{"formula": "Hf6GaBi2", "sg": "P-62m", "xc": "DFT (r2SCAN)", "volume per atom [Å³ per atom]": 22}